ZnGeCl₆ [No. 148] was studied in MACE-MPA-0 (machine-learned potential), where its unit cell volume (hexagonal axes, 24 atoms) equals 563.0 Å³ and its volume per atom equals 23.46 Å³.
FeSe₂ [No. 205] was studied in PBEsol, where its unit cell volume (12 atoms) equals 183.9 Å³.
Within SevenNet-l3i5 (machine-learned potential), ZnHfO₃ [No. 161] is found to have a unit cell volume (hexagonal axes) of 356.6 Å³ and a number of formula units Z of 6.
Within PET-OMat-S (machine-learned potential), TiTaNbC₃ [No. 107] is found to have a unit cell volume (Z = 2) of 131.9 Å³.